Simulation summary

When MnSnAl (space group P42/mmc) (lattice fixed to that of MnGaAl) is calculated with SevenNet-l3i5 (machine-learned potential), the softest optical mode frequency at q = 0 (negative if unstable) is -46.12 cm-1.
When SrZrO3 (space group R-3) is calculated with DFT (r2SCAN), the softest optical mode frequency at q = 0 (negative if unstable) is 133.3 cm-1, the average lattice thermal conductivity at room temperature is 7.283 W/(m K), the lattice thermal conductivity perpendicular to the c axis at room temperature is 7.783 W/(m K) and the average lattice thermal conductivity of the isotopically pure crystal at room temperature is 7.315 W/(m K). When SrZrO3 (Pnma) is measured, the thermal conductivity is 0.0226 W/(cm K) (ceramic, 298.2 K, 88% dense).
When ReB2-type RuB2 (ε = +2% along [0001], all other strain components zero) is calculated with DFT (r2SCAN), the softest optical mode frequency at q = 0 (negative if unstable) is 172.3 cm-1.
We ran DFT (LDA) on a sheet of PbFI (+2% in-plane uniaxial strain perpendicular to the shortest lattice vector, other dimensions fixed) and found that its softest optical mode frequency at q = 0 (negative if unstable) is 42.48 cm-1.
When Mg3Zn2Cu (space group Cmmm) is calculated with DFT (r2SCAN), the softest optical mode frequency at q = 0 (negative if unstable) is 22.40 cm-1.
When ScZrN2 (space group P4/mmm) (-0.5% uniaxial strain along [110]) is calculated with DFT (r2SCAN), the softest optical mode frequency at q = 0 (negative if unstable) is 244.0 cm-1.
We ran DFT (r2SCAN) on Ta3Tl (space group P4/mmm) (at 4.5 GPa) and found that its softest optical mode frequency at q = 0 (negative if unstable) is 113.3 cm-1.
We ran PET-OMAD-S (machine-learned potential) on BaSrIn2N2 (space group Imma) and found that its softest optical mode frequency at q = 0 (negative if unstable) is 44.62 cm-1.
When Cd2SeTe (space group I-42d) (at 1.5 GPa) is calculated with bond-order (force field), the softest optical mode frequency at q = 0 (negative if unstable) is 70.64 cm-1.
When CaCdSe2 (space group R-3m) is calculated with SevenNet-l3i5 (machine-learned potential), the softest optical mode frequency at q = 0 (negative if unstable) is 76.57 cm-1.
We ran r²SCAN+D3(BJ) on SrMg2Sb2O8 (space group R-3) and found that its softest optical mode frequency at q = 0 (negative if unstable) is -66.27 cm-1, its average high-frequency dielectric constant is 3.455, its isotropically averaged refractive index n(λ → ∞) is 1.859 and its extraordinary minus ordinary refractive index is -0.018.
We ran SevenNet-0 (machine-learned potential) on RbLi2TeF (space group P4/mmm) and found that its softest optical mode frequency at q = 0 (negative if unstable) is -170.6 cm-1.
When K2AuBr2Cl2 (space group Cmmm) (under biaxial strain of -1.5% in the (001) plane, other dimensions fixed) is calculated with DFT (r2SCAN), the softest optical mode frequency at q = 0 (negative if unstable) is 50.26 cm-1.
We ran hybrid DFT (HSE06) on MgZn2In2Se6 (space group P1) and found that its softest optical mode frequency at q = 0 (negative if unstable) is 47.21 cm-1.
When 1T-NbSe2 (space group P-3m1) is calculated with GFN1-xTB (tight binding), the softest optical mode frequency at q = 0 (negative if unstable) is 103.3 cm-1.
We ran PET-MAD-S 1.6 (machine-learned potential) on MgSn4N5 (space group Immm) and found that its softest optical mode frequency at q = 0 (negative if unstable) is 69.08 cm-1.
We ran DFT-PBEsol on Cd2Sn2S3Se (space group Cm) (lattice fixed to that of Sn2Pb2S3Se) and found that its softest optical mode frequency at q = 0 (negative if unstable) is -25.62 cm-1.
We ran r²SCAN+D3(BJ) on dehydroxylated pyrophyllite (Al2Si4O11) (under biaxial strain of +2.25% in the (001) plane, other dimensions fixed) and found that its softest optical mode frequency at q = 0 (negative if unstable) is 93.75 cm-1.
When KSnAlF6 (space group P1) is calculated with DFT (r2SCAN) (remark: doubtful: this method may have relaxed the cell to another structure than the given one), the softest optical mode frequency at q = 0 (negative if unstable) is 26.93 cm-1 and the average high-frequency dielectric constant is 2.433.
We ran MACE-MPA-0 (machine-learned potential) on Mn6GaSn2Si3 (space group Cmmm) (at 8 GPa) (remark: doubtful: it relaxed to a cell whose proportions differ from the given one's by over 8%) and found that its softest optical mode frequency at q = 0 (negative if unstable) is 91.20 cm-1.
When BaAu2SiSe2Te2 (space group C2) (on the lattice of BaAg2SiSe2Te2) is calculated with PET-OMat-S (machine-learned potential), the softest optical mode frequency at q = 0 (negative if unstable) is 10.88 cm-1.
We ran PET-OMAD-S (machine-learned potential) on Hf2MoGa2 (space group P4/mbm) and found that its softest optical mode frequency at q = 0 (negative if unstable) is 39.38 cm-1.
We ran DFT (r2SCAN) on Ca2RhCuGa (space group Imm2) (pressurized to 1.5 GPa) and found that its softest optical mode frequency at q = 0 (negative if unstable) is 105.1 cm-1.
We ran PET-OMat-S (machine-learned potential) on Nb6PdGa (space group Pm-3) and found that its softest optical mode frequency at q = 0 (negative if unstable) is 86.43 cm-1.